Simulation summary

r²SCAN predicts that Cs2PtP2 (Cmcm, No. 63) has a volume of 32.3 Å³ per atom.